Simulation summary

MS2 run on In4PAs3 [P-43m] finished: cell volume = 221.1 Å³, number of atoms in the cell = 8
r2SCAN+rVV10 run on CoGa2Se3 [Pm] finished: cell volume (Z = 12) = 1615 Å³
r2SCAN meta-GGA run on Ba2LuBiO6 [Fm-3m] finished: cell volume (Z = 4) = 621.1 Å³
PET-MAD-S 1.6 (machine-learned potential) run on ordered Hf0.5Zr1.5Pd [P4mm] finished: cell volume (6 atoms) = 119.7 Å³, volume per atom = 19.95 Å³